MgSnN2 (I-42d), Li on Mg's site / r2SCAN with HSE06 band edges / no-phonon line energy for electron trapping by the defect in charge state 0: 1.35 eV / Franck-Condon shift dFC for capture of an electron by a center of charge 0: 0.53 eV / mean phonon energy Eph for capture of an electron by the 0 charge state: 49 meV / lower bound on the Huang–Rhys factor S for electron capture in charge state 0: 10.9 / classical CC-diagram barrier to nonradiative electron trapping by a defect of charge 0: 0.32 eV / PL peak position for radiative electron capture by the 0 charge state: 0.82 eV